We ran hybrid DFT (HSE06) on monoclinic V10CuAg (#12) and found that its unit cell volume (Z = 2) is 320.1 Å³.

We ran PBE+D3(BJ) on rhombohedral NiZnNBr (#160) (remark: not the ground state) and found that its unit cell volume (hexagonal axes) is 165.6 Å³ and its number of formula units Z is 3.

We ran DFT (r2SCAN) on tetragonal CdGeN2 (#122) and found that its unit cell volume (Z = 4) is 210.2 Å³ and its volume per atom is 13.14 Å³.

We ran DFT (r2SCAN) on Ag2HgI4 (P21) and found that its unit cell volume is 547.4 Å³ and its number of formula units Z is 2.

When trigonal CdZn2S3 (#157) is calculated with Stillinger-Weber (force field), the unit cell volume (Z = 2) is 256.6 Å³.

We ran MACE-MPA-0 (machine-learned potential) on monoclinic Rb2Zn2OSe2 (#12) and found that its unit cell volume is 349.6 Å³ and its number of atoms in the cell is 14.

When Cd4ZnS5 (Imm2) is calculated with DFT (PBEsol), the unit cell volume is 471.6 Å³, the number of atoms in the cell is 20 and the volume per atom is 23.58 Å³.

When orthorhombic SrMgSnSe4 (#43) is calculated with HSEsol, the unit cell volume is 6301 Å³ and the number of atoms in the cell is 224.